DFT results

Task: estimate the r2SCAN result for As₄Ca₂Ni₃Pt (space group #115).
Answer: shear modulus 33.8 GPa, Young's modulus 92.3 GPa, Poisson ratio 0.36, density 7.41 g/cm³, hydrostatic bulk modulus 112 GPa and universal anisotropy index 0.31